Computed values

| Crystal | Space group | Case | lab value | Functional | Theoretical E_g [eV] |
|---|---|---|---|---|---|
| CsK₂OsO₄(100) slab | I-4m2 | 6.4 Å slab | - | HSE06 | 1.52 |
| CsMoCl6 | R3m | - | - | HSE06 | 1.38 |
| RbO₄Cl | I-42m | - | - | MS2 | 6.21 |
| ordered Si₀.₄Ge₀.₆ | Imma | - | Si0.4Ge0.6 (alloy, amorphous): optical gap 1.41 eV (film, hydrogenated alloy) | GGA-PBEsol | 0.35 |
| Mg4ZnO5 | Immm | -3% biaxial strain in the (010) plane | - | HSE06 | 5.62 |
| Ba₃YU₂O₉ | Cm | - | - | r²SCAN+U | 1.28 |
| LiFePO4 | Pnma | - | - | GGA-PBE | 0.50 |
| Cu3Mg3(AsO4)4 | P21/c | - | - | r²SCAN | 1.30 |